Simulation summary

Within PET-OMAD-S (machine-learned potential), Sn<sub>2</sub>Hg<sub>2</sub>Ag<sub>4</sub>SeS<sub>3</sub>Te<sub>4</sub> [Cm] is found to have a cell volume V (32 atoms) of 915.5 Å³ and a volume per atom of 28.61 Å³.
Within r²SCAN+rVV10, AsTeI [R3m] is found to have a cell volume (hexagonal axes, Z = 3) of 289.7 Å³ and a volume per atom of 32.19 Å³.
Within r²SCAN+rVV10, ScSbF<sub>6</sub> [Ama2] is found to have a volume of the unit cell of 435.8 Å³ and a number of formula units Z of 4.
Within SevenNet-l3i5 (machine-learned potential), CdBeO<sub>2</sub> [Pmn2<sub>1</sub>] is found to have a unit cell volume of 84.29 Å³ and a number of atoms in the cell of 8.
Within PBE, Pb2SnO4 [I4/mmm] is found to have a volume of the conventional unit cell (Z = 2) of 220.0 Å³.
Lu<sub>2</sub>GeMoO<sub>8</sub> [I-4] was studied in PET-MAD-S 1.6 (machine-learned potential), where its unit cell volume equals 274.8 Å³ and its number of formula units Z equals 2.
Within PBE, Pt<sub>5</sub>W<sub>4</sub>Mg [P4/m] is found to have a volume of the unit cell of 157.7 Å³ and a number of atoms in the cell of 10.
Within r2SCAN, Ga<sub>2</sub>Sn<sub>7</sub>O<sub>6</sub> [C2/m] is found to have a cell volume (Z = 2) of 549.2 Å³.
PdFeBr<sub>7</sub> [Pc] was studied in r²SCAN+U+rVV10, where its volume of the unit cell (18 atoms) equals 552.6 Å³.
TaTiS2Se2 [P-6m2] was studied in PBE+D3(BJ), where its unit cell volume (6 atoms) equals 119.4 Å³.
Al<sub>2</sub>FeSe<sub>3</sub>S [P1] was studied in r2SCAN, where its unit-cell volume (7 atoms) equals 165.5 Å³.
Cu<sub>2</sub>MgSrP<sub>2</sub> [P6<sub>3</sub>/mmc] was studied in HSE06, where its unit cell volume (12 atoms) equals 214.4 Å³ and its volume per atom equals 17.87 Å³.